DFT results

r2SCAN+rVV10 gives the cesium strontium protactinium telluride Cs3Sr2PaTe6 [C2/m] a tellurium 5s band centre (filled states only, valence band top at zero) of -9.54 eV, a per-atom electron population of the occupied Te(5p) states of 4.9 and a tellurium 5p band centre (filled states only, valence band top at zero) of -0.97 eV.